Simulation summary

## Cs2NaRhF6 (space group Fm-3m)
r2SCAN+rVV10 results
magnetic moment: 0.00 μB per atom

## tetragonal ordered Zn₀.₅Cd₀.₅O (space group P4/mmm, no. 123)
HSE results
lowest optical phonon at the zone centre (negative if imaginary): -106.9 cm⁻¹

## orthorhombic LaBS₃ (space group Pna2₁, no. 33), hole carriers
HSE06 with spin–orbit coupling results
Seebeck coefficient at 300 K (doping 1e+18 per cm³): 724 μV/K
Seebeck coefficient at 300 K (doping 1e+19 per cm³): 526 μV/K
Seebeck coefficient at 300 K (doping 1e+20 per cm³): 330 μV/K
Seebeck coefficient at 300 K (doping 1e+21 per cm³): 144 μV/K

## MgRhPdZn (space group F-43m), (110) surface, 8.6 Å film
r²SCAN results
mean distance to the nearest neighbour: 2.595 Å
distance between the film's outermost nuclei: 6.863 Å
shortest distance between two atoms: 2.561 Å

## orthorhombic CuInZrTe₂S (space group Cmcm, no. 63)
r²SCAN results
shear modulus: 24.1 GPa
Young's modulus: 59.4 GPa
Poisson ratio: 0.23
density: 6.16 g/cm³
hydrostatic bulk modulus: 35.5 GPa
universal anisotropy index: 0.66

## Sc2MgFeC (space group P4/mmm)
r²SCAN results
permittivity at 633 nm (ε1): 2.5
permittivity at 633 nm (ε2): 17

## orthorhombic Dy₂ZnS₄ (space group Pnma, no. 62), S_Zn defect
HSE results
remark: 4f levels left out
transition level above valence band (+2/+1): 0.83 eV
transition level below conduction band (+2/+1): 2.49 eV
transition level above valence band (+1/0): 0.89 eV
transition level below conduction band (+1/0): 2.43 eV
transition level above valence band (0/-2): 1.38 eV
transition level below conduction band (0/-2): 1.94 eV

## tetragonal PdPt₉Cu₂ (space group P4/mmm, no. 123)
r²SCAN results
mean Bader charge (Pd): 0.18 e
mean Bader charge (Pt): -0.13 e
mean Bader charge (Cu): 0.50 e

## CsSrRhF6 (space group Imma)
HSE results
computed band gap: 3.35 eV

## monoclinic C₆H₁₆Cl₂N₂Pd (space group Cc, no. 9)
r2SCAN+rVV10 results
electron effective mass: 4.30 electron masses

## lakargiite (CaZrO₃)
an optimally tuned hybrid (PBE-based) results
tuned share of exact exchange at short range: 26.1 %
spread of the Wannier function that it's tuned on: 1.19 Å²

## triclinic CaCoP₂O₇ (space group P1̄, no. 2)
r2SCAN+U results
remark: without LO-TO splitting
highest zone-center phonon: 1184 cm⁻¹

## rhombohedral La₂NiGa (space group R3m, no. 160)
GGA-PBEsol results
volume: 22.8 Å³ per atom

## monoclinic C₁₂H₁₂Cl₂CuN₈O₈ (space group C2/m, no. 12)
r2SCAN+rVV10 results
energy above hull: 543 meV/atom
cohesive energy: 4.50 eV/atom
density: 2.05 g/cm³

## cubic double perovskite Ba₂GdNbO₆
r²SCAN results
formation energy: -3.34 eV per atom

## orthorhombic CsCuCdTe₂ (space group Cmme, no. 67)
r²SCAN results
lowest optical phonon at the zone centre (negative if imaginary): -41.14 cm⁻¹
mean electronic relative permittivity: 5.547
long-wavelength refractive index (mean over directions): 2.355

## monoclinic Mg₂Sn₃O₈ (space group C2/m, no. 12)
r2SCAN shifted to the HSE06 gap results
refractive index at long wavelengths: 1.82
electronic permittivity: 3.31
refractive index at 589 nm: 1.85
birefringence at long wavelengths: 0.057
birefringence at 589 nm: 0.057
Abbe number: 40

## rhombohedral Cs₃Ac₃PuO₈ (space group R3̄m, no. 166)
r²SCAN results
magnetic moment: 0.00 μB per atom

## monoclinic RbNaAgCl₃ (space group P2₁/m, no. 11)
r2SCAN+rVV10 results
mean Bader basin volume (Rb): 27.4 Å³
mean Bader basin volume (Na): 9.2 Å³
mean Bader basin volume (Ag): 20.7 Å³
mean Bader basin volume (Cl): 32.9 Å³

## monoclinic WN₂O₇ (space group P2₁, no. 4)
r2SCAN+rVV10 results
formation energy: -0.98 eV per atom

## triclinic FeSi₄P₄ (space group P1, no. 1)
HSE results
bulk modulus in HSE06: 118 GPa
shear modulus in HSE06: 101 GPa
Young's modulus in HSE06: 235 GPa

## hexagonal ZrTe₂ (space group P6₃mc, no. 186)
r2SCAN+rVV10 results
layer thickness between outermost nuclei: 3.53 Å
layer strain when freed: 0.2 %
layer spacing in the crystal: 6.88 Å
shortest contact between layers: 4.05 Å

## trigonal CrTiSi₃C₅ (space group P3m1, no. 156)
LAK results
magnetic moment: 0.20 μB per atom

## C21H14N2O3 (space group P21)
r2SCAN+rVV10 shifted to the HSE06 gap results
onset of direct absorption at 1 per μm: 3.69 eV
computed onset above band gap: 0.06 eV
onset of direct absorption at 10 per μm: 3.69 eV
direct absorption at 589 nm: 0.00 per μm
efficiency of an ideal solar cell 0.5 μm thick by direct absorption: 0.6 %